* cubic Mg3Ni2Ga in Fd-3m, No. 227: r²SCAN interband ε2 (3 eV) 15, interband ε2 (5 eV) 4.1